Calculated properties

| Formula | Symmetry | Functional | Result |
|---|---|---|---|
| Sn2AsS | R-3m | DFT-r2SCAN | volume of the unit cell (hexagonal axes) 286.9 Å³; number of atoms in the cell 12; volume per atom 23.91 Å³ |
| zinc-blende AlP | - | PET-OMat-S+D3(BJ) (machine-learned potential) | volume of the unit cell 162.1 Å³; number of atoms in the cell 8 |
| Al1 Ba1 N1 O1 | No. 61 | r2SCAN+rVV10 | volume of the unit cell 972.2 Å³; number of atoms in the cell 64 |
| Ca1 O2 Se1 Zr1 | No. 123 | DFT-PBEsol | volume of the unit cell (5 atoms) 90.30 Å³ |